First-principles data

r2SCAN predicts that TiPd3Cu2 [P-3m1] has a unit-cell volume (Z = 4) of 332.4 Å³.
Stillinger-Weber (force field) predicts that Cd2HgZn2SeS4 [Cm] has a volume of the unit cell (20 atoms) of 469.1 Å³.
r2SCAN gives hexagonal diamond Sn [P63/mmc] a cell volume of 141.3 Å³, a number of atoms in the cell of 4 and a volume per atom of 35.34 Å³.
r2SCAN predicts that Ca2Ni17 [R-3m] has a volume of the conventional unit cell (hexagonal axes) of 702.8 Å³ and a number of formula units Z of 3.
r²SCAN+U predicts that HgMn3O6 [No. 12] has a volume of the unit cell of 483.6 Å³, a number of atoms in the cell of 40 and a volume per atom of 12.09 Å³.
r2SCAN predicts that CaPt2AlSn [No. 129] has a unit cell volume of 203.3 Å³ and a number of formula units Z of 2.
r²SCAN+U gives ScCrF5 [C2/m] a unit cell volume of 410.2 Å³ and a number of formula units Z of 4.
PET-OMat-S (machine-learned potential) gives Mg6AuPd [No. 123] a conventional cell volume (8 atoms) of 152.0 Å³.
r2SCAN predicts that MgZrRhGa [No. 216] has a volume of the conventional unit cell (Z = 4) of 262.1 Å³ and a volume per atom of 16.38 Å³.
AM05 gives ZrVSi2 [No. 31] a unit cell volume (Z = 2) of 120.2 Å³.
LDA predicts that CaSn [Cmcm] has a cell volume of 225.1 Å³ and a number of formula units Z of 4.
HSE06 predicts that Na2TlInCl4 [Imma] has a cell volume V of 899.6 Å³, a number of formula units Z of 4 and a volume per atom of 28.11 Å³.